Calculated properties

KMgAsTe3 [P21/m] | r²SCAN+rVV10 | mean Bader charge (K): 0.81 e | mean Bader charge (Mg): 1.59 e | mean Bader charge (As): 0.26 e | mean Bader charge (Te): -0.89 e
Y2Au3Zn2 [Cmcm] | r²SCAN | volume: 20.6 Å³/atom